* Zr2Sc (C2/m): r²SCAN reflectivity at 450 nm 60 %, reflectivity at 550 nm 60 %, reflectivity at 633 nm 59 %, reflectivity at 650 nm 58 %
* ScYCTe (P63mc): r²SCAN reflectivity at 450 nm 29 %, reflectivity at 550 nm 41 %, reflectivity at 633 nm 37 %, reflectivity at 650 nm 37 %
* TaTiB3 (Cmcm): r²SCAN reflectivity at 450 nm 49 %, reflectivity at 550 nm 51 %, reflectivity at 633 nm 53 %, reflectivity at 650 nm 54 %
* ZrScCSe (P-3m1): r²SCAN reflectivity at 450 nm 36 %, reflectivity at 550 nm 36 %, reflectivity at 633 nm 37 %, reflectivity at 650 nm 36 %
* Al4CuRhSc2 (Amm2): r²SCAN reflectivity at 450 nm 46 %, reflectivity at 550 nm 54 %, reflectivity at 633 nm 55 %, reflectivity at 650 nm 56 %
* Al10Ru2Ce (Cmcm): r²SCAN reflectivity at 450 nm 55 %, reflectivity at 550 nm 57 %, reflectivity at 633 nm 56 %, reflectivity at 650 nm 56 %
* RuCoLa6 (R-3): r²SCAN reflectivity at 450 nm 56 %, reflectivity at 550 nm 57 %, reflectivity at 633 nm 58 %, reflectivity at 650 nm 58 %
* PdRhZr4 (Cmmm): r²SCAN reflectivity at 450 nm 57 %, reflectivity at 550 nm 61 %, reflectivity at 633 nm 63 %, reflectivity at 650 nm 64 %